Calculated properties

Q: What does Meep, on r2SCAN with the gap of HSE06 give for orthorhombic La$_{3}$SbO$_{3}$ (space group #69) (gap: HSE06, wavelength: 193, period: 100, width: 30, height: 150)?
A: The wire-grid polarizer extinction ratio at 193 nm is 30.1 dB and the transmittance of the wire-grid polariser at a wavelength of 193 nm is 29 %.